When Na3Li2NpO6 (C2/m, no. 12) is calculated with r²SCAN, the E_hull is 8 meV per atom, the atomisation energy per atom is 4.65 eV per atom, the density is 5.07 g/cc and the DFT+SOC formation energy is -2.374 eV per atom.

We ran r²SCAN+rVV10 on Rb4AcU3Te8 (R-3m, no. 166) and found that its E_hull is 5 meV per atom, its atomisation energy per atom is 4.20 eV per atom, its density is 5.96 g/cc and its DFT+SOC formation energy is -1.336 eV per atom.